DFT results

| Formula | Symmetry | Theory | Ti 3d partial density of states at the Fermi level per eV per Ti atom | As 4s partial density of states at the Fermi level per eV per As atom | As 4p partial density of states at the Fermi level per eV per As atom |
|---|---|---|---|---|---|
| Ti2As | Pnma, #62 | r2SCAN | 1.07 | 0.008 | 0.065 |